formula  space group  functional  result
FeCo3Ga2  P4/mmm  DFT-r2SCAN  N_3d(EF) of Fe in states/(eV·Fe atom) 0.089; N_3d(EF) of Co in states/(eV·Co atom) 0.44; N_4s(EF) of Ga in states/(eV·Ga atom) 0.021; N_4p(EF) of Ga in states/(eV·Ga atom) 0.14
LaTaSn  P4/nmm  DFT-r2SCAN  N_5d(EF) of La in states/(eV·La atom) 0.42; N_4f(EF) of La in states/(eV·La atom) 0.038; N_5d(EF) of Ta in states/(eV·Ta atom) 0.56; N_5s(EF) of Sn in states/(eV·Sn atom) 0.004; N_5p(EF) of Sn in states/(eV·Sn atom) 0.084
Ca2Ag4GaAl3  P-4m2  DFT-r2SCAN  N_3d(EF) of Ca in states/(eV·Ca atom) 0.46; N_4d(EF) of Ag in states/(eV·Ag atom) 0.066; N_4s(EF) of Ga in states/(eV·Ga atom) 0.046; N_4p(EF) of Ga in states/(eV·Ga atom) 0.47; N_3p(EF) of Al in states/(eV·Al atom) 0.66
ordered Mg3In1.5Al0.5  P-3m1  DFT-r2SCAN  N_5s(EF) of In in states/(eV·In atom) 0.11; N_5p(EF) of In in states/(eV·In atom) 0.39; N_3p(EF) of Al in states/(eV·Al atom) 0.41
Au2Bi2Sb  R-3m  r2SCAN+rVV10  N_5d(EF) of Au in states/(eV·Au atom) 0.12; N_6s(EF) of Bi in states/(eV·Bi atom) 0.037; N_6p(EF) of Bi in states/(eV·Bi atom) 0.65; N_5s(EF) of Sb in states/(eV·Sb atom) 0.035; N_5p(EF) of Sb in states/(eV·Sb atom) 0.65
Sr2MnPt4Sb3  P-4m2  DFT-r2SCAN  N_4d(EF) of Sr in states/(eV·Sr atom) 0.38; N_3d(EF) of Mn in states/(eV·Mn atom) 0.21; N_5d(EF) of Pt in states/(eV·Pt atom) 0.31; N_5s(EF) of Sb in states/(eV·Sb atom) 0.044; N_5p(EF) of Sb in states/(eV·Sb atom) 0.41
Ti2AuAl3  R-3m  DFT-r2SCAN  N_3d(EF) of Ti in states/(eV·Ti atom) 1.45; N_5d(EF) of Au in states/(eV·Au atom) 0.10; N_3p(EF) of Al in states/(eV·Al atom) 0.19
Ba2Pd5Au12  R-3m  DFT-r2SCAN  N_5d(EF) of Ba in states/(eV·Ba atom) 0.23; N_4d(EF) of Pd in states/(eV·Pd atom) 0.33; N_5d(EF) of Au in states/(eV·Au atom) 0.072
LaAuGe3  Cmcm  DFT-r2SCAN  N_5d(EF) of La in states/(eV·La atom) 0.40; N_4f(EF) of La in states/(eV·La atom) 0.13; N_5d(EF) of Au in states/(eV·Au atom) 0.11; N_4s(EF) of Ge in states/(eV·Ge atom) 0.069; N_4p(EF) of Ge in states/(eV·Ge atom) 0.29
Mn3Ge  Pmmn  DFT-r2SCAN  N_3d(EF) of Mn in states/(eV·Mn atom) 0.57; N_4s(EF) of Ge in states/(eV·Ge atom) 0.022; N_4p(EF) of Ge in states/(eV·Ge atom) 0.20
Ni6RhPt3  P21/m  DFT-r2SCAN  N_3d(EF) of Ni in states/(eV·Ni atom) 1.18; N_4d(EF) of Rh in states/(eV·Rh atom) 0.79; N_5d(EF) of Pt in states/(eV·Pt atom) 0.49
Th3Pt4Al4  Immm  DFT-r2SCAN  N_6d(EF) of Th in states/(eV·Th atom) 0.93; N_5f(EF) of Th in states/(eV·Th atom) 0.25; N_5d(EF) of Pt in states/(eV·Pt atom) 0.15; N_3p(EF) of Al in states/(eV·Al atom) 0.31
Y3Pt4In2  C2/m  DFT-r2SCAN  N_4d(EF) of Y in states/(eV·Y atom) 0.67; N_5d(EF) of Pt in states/(eV·Pt atom) 0.20; N_5s(EF) of In in states/(eV·In atom) 0.047; N_5p(EF) of In in states/(eV·In atom) 0.50
Y3S2  R-3m  DFT-r2SCAN  N_4d(EF) of Y in states/(eV·Y atom) 0.49; N_3p(EF) of S in states/(eV·S atom) 0.046
CrAm2TaO6  C2/m  r2SCAN+U  N_3d(EF) of Cr in states/(eV·Cr atom) 0.006; N_6d(EF) of Am in states/(eV·Am atom) 0.004; N_5f(EF) of Am in states/(eV·Am atom) 0.35; N_5d(EF) of Ta in states/(eV·Ta atom) 0.007; N_2p(EF) of O in states/(eV·O atom) 0.007
Co5Ni2Rh  Pmmn  DFT-r2SCAN  N_3d(EF) of Co in states/(eV·Co atom) 0.50; N_3d(EF) of Ni in states/(eV·Ni atom) 0.47; N_4d(EF) of Rh in states/(eV·Rh atom) 0.35
La3Co7Al2  R-3m  DFT-r2SCAN  N_5d(EF) of La in states/(eV·La atom) 0.37; N_4f(EF) of La in states/(eV·La atom) 0.060; N_3d(EF) of Co in states/(eV·Co atom) 0.54; N_3p(EF) of Al in states/(eV·Al atom) 0.25
NbVAl  Imma  DFT-r2SCAN  N_4d(EF) of Nb in states/(eV·Nb atom) 1.00; N_3d(EF) of V in states/(eV·V atom) 0.81; N_3p(EF) of Al in states/(eV·Al atom) 0.15
YbCo4P12  Im-3  DFT-r2SCAN  N_5d(EF) of Yb in states/(eV·Yb atom) 0.31; N_4f(EF) of Yb in states/(eV·Yb atom) 0.22; N_3d(EF) of Co in states/(eV·Co atom) 0.84; N_3p(EF) of P in states/(eV·P atom) 0.22
Mg4IrZn  I4/mcm  DFT-r2SCAN  N_5d(EF) of Ir in states/(eV·Ir atom) 0.53; N_3d(EF) of Zn in states/(eV·Zn atom) 0.010
WNi6Al  P4/mmm  DFT-r2SCAN  N_5d(EF) of W in states/(eV·W atom) 1.77; N_3d(EF) of Ni in states/(eV·Ni atom) 0.61; N_3p(EF) of Al in states/(eV·Al atom) 0.46
Mo3Al2Si4  C2  DFT-r2SCAN  N_4d(EF) of Mo in states/(eV·Mo atom) 1.17; N_3p(EF) of Al in states/(eV·Al atom) 0.13; N_3p(EF) of Si in states/(eV·Si atom) 0.10
Sc8P3NS4  R-3m  DFT-r2SCAN  N_3d(EF) of Sc in states/(eV·Sc atom) 0.60; N_3p(EF) of P in states/(eV·P atom) 0.062; N_2p(EF) of N in states/(eV·N atom) 0.044; N_3p(EF) of S in states/(eV·S atom) 0.067
ordered Ta0.5Nb0.5O2  P2/c  DFT-r2SCAN  N_5d(EF) of Ta in states/(eV·Ta atom) 0.079; N_4d(EF) of Nb in states/(eV·Nb atom) 0.54; N_2p(EF) of O in states/(eV·O atom) 0.022
Ti4ZnIn3  P4/mmm  DFT-r2SCAN  N_3d(EF) of Ti in states/(eV·Ti atom) 0.80; N_3d(EF) of Zn in states/(eV·Zn atom) 0.012; N_5s(EF) of In in states/(eV·In atom) 0.008; N_5p(EF) of In in states/(eV·In atom) 0.098
Rh9Ir2Pd  P4/mmm  DFT-r2SCAN  N_4d(EF) of Rh in states/(eV·Rh atom) 1.15; N_5d(EF) of Ir in states/(eV·Ir atom) 1.08; N_4d(EF) of Pd in states/(eV·Pd atom) 0.77
KAgMnBr5  C2/c  r2SCAN+U+rVV10  N_4d(EF) of Ag in states/(eV·Ag atom) 0.16; N_3d(EF) of Mn in states/(eV·Mn atom) 0.059; N_4p(EF) of Br in states/(eV·Br atom) 0.13
BaMgPd2In4  Amm2  DFT-r2SCAN  N_5d(EF) of Ba in states/(eV·Ba atom) 0.30; N_4d(EF) of Pd in states/(eV·Pd atom) 0.15; N_5s(EF) of In in states/(eV·In atom) 0.051; N_5p(EF) of In in states/(eV·In atom) 0.33
Ta4RhPt3  C2/m  DFT-r2SCAN  N_5d(EF) of Ta in states/(eV·Ta atom) 0.74; N_4d(EF) of Rh in states/(eV·Rh atom) 0.34; N_5d(EF) of Pt in states/(eV·Pt atom) 0.23
ScNb2Pt9  P4/mmm  DFT-r2SCAN  N_3d(EF) of Sc in states/(eV·Sc atom) 0.17; N_4d(EF) of Nb in states/(eV·Nb atom) 2.13; N_5d(EF) of Pt in states/(eV·Pt atom) 0.27
LaCo8Si5  I4/mcm  DFT-r2SCAN  N_5d(EF) of La in states/(eV·La atom) 0.38; N_4f(EF) of La in states/(eV·La atom) 0.043; N_3d(EF) of Co in states/(eV·Co atom) 0.37; N_3p(EF) of Si in states/(eV·Si atom) 0.21
LaIrIn4  Pmma  DFT-r2SCAN  N_5d(EF) of La in states/(eV·La atom) 0.52; N_4f(EF) of La in states/(eV·La atom) 0.10; N_5d(EF) of Ir in states/(eV·Ir atom) 0.21; N_5s(EF) of In in states/(eV·In atom) 0.053; N_5p(EF) of In in states/(eV·In atom) 0.11